First-principles data

Q: What does DFT-r2SCAN give for Sr3Mg9Ag2 (space group Immm, orthorhombic)?
A: The interband ε_2 at 0.5 eV is 96, the interband ε_2 at 0.75 eV is 70, the interband ε_2 at 1 eV is 36, the interband ε_2 at 1.25 eV is 19, the interband ε_2 at 1.5 eV is 12 and the interband ε_2 at 2 eV is 7.7.

Task: estimate the DFT-r2SCAN result for Ti2MnAg (space group P4/mmm, tetragonal).
Answer: interband ε_2 at 3 eV 23 and interband ε_2 at 5 eV 8.0

Q: What does DFT-r2SCAN give for Zr4CoGa12 (space group Im-3m, cubic)?
A: The interband ε_2 at 3 eV is 17 and the interband ε_2 at 5 eV is 12.

Q: What does DFT-r2SCAN give for TaWFe4 (space group F-43m)?
A: The interband ε_2 at 3 eV is 16 and the interband ε_2 at 5 eV is 10.

Q: What does DFT-r2SCAN give for V5MoRu4 (space group P4/mmm, tetragonal)?
A: The interband ε_2 at 3 eV is 32 and the interband ε_2 at 5 eV is 13.

Task: estimate the DFT-r2SCAN result for MgPtAl2 (space group Cmcm).
Answer: interband ε_2 at 0.5 eV 56, interband ε_2 at 0.75 eV 29, interband ε_2 at 1 eV 25, interband ε_2 at 1.25 eV 28, interband ε_2 at 1.5 eV 20 and interband ε_2 at 2 eV 9.3

Q: What does DFT-r2SCAN give for Sc3RhIn3Ge2 (space group P-62m)?
A: The interband ε_2 at 3 eV is 20 and the interband ε_2 at 5 eV is 9.1.

Q: What does DFT-r2SCAN give for YNi2Cu4 (space group I4/mmm, tetragonal)?
A: The interband ε_2 at 0.5 eV is 83, the interband ε_2 at 0.75 eV is 79, the interband ε_2 at 1 eV is 51, the interband ε_2 at 1.25 eV is 31, the interband ε_2 at 1.5 eV is 22 and the interband ε_2 at 2 eV is 17.

Q: What does DFT-r2SCAN give for La2CuGaAl6 (space group P4mm, tetragonal)?
A: The interband ε_2 at 0.5 eV is 92, the interband ε_2 at 0.75 eV is 53, the interband ε_2 at 1 eV is 49, the interband ε_2 at 1.25 eV is 40, the interband ε_2 at 1.5 eV is 31 and the interband ε_2 at 2 eV is 27.

Task: estimate the DFT-r2SCAN result for Mg2PtGe2 (space group C2/m, monoclinic).
Answer: interband ε_2 at 3 eV 18 and interband ε_2 at 5 eV 7.2

Q: What does DFT-r2SCAN give for NbWMo2 (space group Immm, orthorhombic)?
A: The interband ε_2 at 0.5 eV is 42, the interband ε_2 at 0.75 eV is 28, the interband ε_2 at 1 eV is 33, the interband ε_2 at 1.25 eV is 35, the interband ε_2 at 1.5 eV is 33 and the interband ε_2 at 2 eV is 27.

Task: estimate the DFT-r2SCAN result for Y3PtAu2 (space group P4/mmm, tetragonal).
Answer: interband ε_2 at 0.5 eV 60, interband ε_2 at 0.75 eV 30, interband ε_2 at 1 eV 17, interband ε_2 at 1.25 eV 11, interband ε_2 at 1.5 eV 6.7 and interband ε_2 at 2 eV 4.3